First-principles data

Crystal, Symmetry, Method, Remark, Result
VTi₂WO₈, #47, PW91, another spin order may be lower, net magnetic moment 2.04 μB/formula unit
Ag₅Co₆Ta, #65, vdW-DF2, another spin order may be lower, net magnetic moment 7.25 μB per formula unit
dititanium nitride, #166, r²SCAN, -, net magnetic moment 0.00 μB per formula unit
In₂YBa, #123, r2SCAN+rVV10, -, total magnetic moment 0.00 μB per formula unit
TlAg2InTe4, I-42m, r2SCAN+rVV10, -, total magnetic moment per formula unit 0.00 μB
Mn₃Zr₂Si, #40, GGA-PBE, -, net magnetic moment 0.00 μB/formula unit
Ba₄SiB₉N₉F₁₂, #143, r²SCAN, -, magnetic moment 0.00 μB/formula unit
Heusler InCu₂Lu, -, r2SCAN+rVV10, -, total spin moment 0.00 μB per formula unit
PbCuTaS4, I-4, r2SCAN+rVV10, -, magnetic moment per formula unit 0.00 μB
Ir₁₇Y₆, #187, r²SCAN, -, total magnetic moment 0.00 μB per formula unit
TiZr₄N₅, #166, r²SCAN, -, total spin moment 0.00 μB per formula unit
antiperovskite CuFe₃N, -, LDA, -, magnetic moment 3.83 μB/formula unit
AuCa, #63, r²SCAN, -, magnetic moment 0.00 μB/formula unit
BaLaFeTaO6, I-4, WC, another spin order may be lower, total magnetic moment 4.0 μB/formula unit
ScCoCsTe₃, #63, r2SCAN+rVV10, -, net magnetic moment 0.00 μB per formula unit
CuMoSe2, Cm, r²SCAN, -, magnetic moment 0.00 μB per formula unit
La6PdCl11, C2/m, r2SCAN+rVV10, -, total magnetic moment 1.00 μB per formula unit
AlCuGeTe₄, #82, r²SCAN, -, net magnetic moment 0.00 μB/formula unit
Sc2GeSe4, Fd-3m, r2SCAN+rVV10, -, total spin moment 0.00 μB per formula unit
lanthanum chromite, #74, HSE06, -, total magnetic moment per formula unit 0.00 μB
RuCuAg₂Co₂, #12, LDA, another spin order may be lower, magnetic moment per formula unit 4.51 μB
CaMnPdGe2, I-4m2, r²SCAN, -, magnetic moment per formula unit 0.00 μB
chalcopyrite silver aluminum sulfide, -, r2SCAN+rVV10, -, net moment 0.00 μB/formula unit
ScIrBa₂O₆, #225, MS0, -, net moment 2.0 μB per formula unit
Zr₆C₃O₂, #12, r²SCAN, -, magnetic moment 0.00 μB per formula unit
cubic Laves phase Cr₂Nb, -, B3LYP, -, net moment per formula unit 0.00 μB
layered perovskite VSr₂O₄, -, r2SCAN+D3(BJ)-ATM, other calculations of this phase find no net moment, total spin moment 1.00 μB per formula unit
Lu₂BaO₄, #63, r²SCAN, -, total magnetic moment 0.00 μB/formula unit
RhCoAs₂, #11, r²SCAN, -, net magnetic moment 0.71 μB/formula unit
FeNi, #221, revPBE, -, total spin moment per formula unit 3.52 μB
ZnAu₃Ba₃, #44, r²SCAN, -, total spin moment 0.00 μB per formula unit
KTlNpCl6, P-31c, r2SCAN+U, -, magnetic moment 3.00 μB/formula unit